DFT results

Crystal & Space group & Theory & Result \\
\hline
Ca5 Sn3 & I4/mcm & GGA-PBE & cell volume 1031 Å³; number of formula units Z 4 \\
Au1 P2 Sn4 & C2/m & SG4 & cell volume (14 atoms) 332.2 Å³ \\
Al2 Nb7 Sc3 & P4/mmm & r²SCAN & cell volume 227.0 Å³; number of formula units Z 1 \\
Fe4 Mn1 Pd3 & P4/mmm & PET-OMat-S (machine-learned potential) & cell volume (8 atoms) 102.0 Å³ \\
As1 Cl1 Se1 & P2$_1$/c & HSE06+D3 & cell volume 297.8 Å³; number of formula units Z 4 \\
Co1 Fe1 Ni3 Pt3 & C2/m & MACE-MPA-0 (machine-learned potential) & cell volume 209.6 Å³; number of formula units Z 2 \\
Cr1 Cu1 V2 & P4/mmm & HISS & cell volume (Z = 1) 48.36 Å³; volume per atom 12.09 Å³ \\
Ge4 La3 Sc1 Si4 & C222 & GGA-PBE & cell volume (Z = 2) 527.4 Å³ \\
GeSi3C3 & R3m & r²SCAN & cell volume (hexagonal axes, Z = 6) 514.0 Å³ \\
ordered Zn$_{0.75}$Cd$_{0.25}$S & Amm2 & GGA-PBEsol & cell volume 345.3 Å³; number of atoms in the cell 16; volume per atom 21.58 Å³ \\
Cd4 Pb1 Se5 & Imm2 & r²SCAN & cell volume 615.0 Å³; number of atoms in the cell 20 \\
S2 Sb2 Te1 & R$\bar{3}$m & r2SCAN+D3(BJ) & cell volume (hexagonal axes) 401.4 Å³; number of atoms in the cell 15 \\